Q: What does r²SCAN give for FeNbO4 (C2/m)?
A: The net magnetic moment μ is 0.00 Bohr magnetons per atom.

Task: estimate the r²SCAN result for ZnGa3ON3 (P1).
Answer: second-order elastic constant C11 310 GPa, second-order elastic constant C12 135 GPa, second-order elastic constant C13 90.4 GPa, second-order elastic constant C22 309 GPa, second-order elastic constant C23 91.0 GPa and second-order elastic constant C33 278 GPa